- Cd1 Cs2 K2 P2 (space group R3̄m, No. 166): HSE unit-cell volume (hexagonal axes, Z = 3) 867.8 Å³, volume per atom 41.32 Å³
- As4 Cd1 In2 Si1 (space group I4̄2m, No. 121): r2SCAN+rVV10 unit cell volume 413.6 Å³, number of formula units Z 2
- C1 N4 Ta3 Zr2 (space group P3m1, No. 156): r2SCAN+SOC conventional cell volume (10 atoms) 114.8 Å³
- Cl3 Pb1 Rb1 (space group Pnma, No. 62): r2SCAN+rVV10 volume of the conventional unit cell 602.8 Å³, number of formula units Z 4
- Hg4 Mg1 Se4 Te2 Zn1 (space group C222, No. 21): vdW-DF-cx unit cell volume 693.3 Å³, number of formula units Z 2
- C2INO (space group P-1): rVV10 unit-cell volume (Z = 2) 204.3 Å³
- Ag2 Co1 Cu4 Ni1 (space group P4/nmm, No. 129): GGA-PBEsol unit-cell volume 199.4 Å³, number of atoms in the cell 16, volume per atom 12.46 Å³
- Au2 Ge1 S4 Zn1 (space group I4̄2m, No. 121): DFT-LDA cell volume 324.2 Å³, number of atoms in the cell 16
- Bi2 Hf5 O48 Ti17 (space group P2, No. 3): HSE unit-cell volume 783.4 Å³, number of formula units Z 1
- Fe2 Ir5 Nb1 (space group I4/mmm, No. 139): r²SCAN unit-cell volume 225.1 Å³, number of atoms in the cell 16
- Al2 Li1 P1 S2 (space group Pnnm, No. 58): r²SCAN unit cell volume (Z = 4) 486.2 Å³
- Fe1 Hf2 N1 (space group R3̄m, No. 166): MACE-MPA-0 (machine-learned potential) unit cell volume (hexagonal axes) 169.7 Å³, number of formula units Z 3
- Mg1 Sc2 Ti1 (space group Cmmm, No. 65): HISS+SOC unit cell volume 178.1 Å³, number of atoms in the cell 8
- Ca1 Cd3 F8 (space group Pm3̄m, No. 221): HSE conventional cell volume (Z = 1) 161.4 Å³
- CaIr2Ge2 (space group Fmmm): PET-OMAD-S (machine-learned potential) cell volume V (Z = 4) 352.9 Å³, volume per atom 17.65 Å³
- N2 Nb1 Ta1 (space group P6̄m2, No. 187): PET-OMat-S (machine-learned potential) unit cell volume (4 atoms) 44.10 Å³